When 15R-ZnS (space group R3m) (+3.6% uniaxial strain along [11-20], other dimensions held) is calculated with DFT-PBEsol, the static ε<sub>r</sub> is 9. Experimentally, unstrained ZnS (β, F-43m) has a static permittivity of 8.3.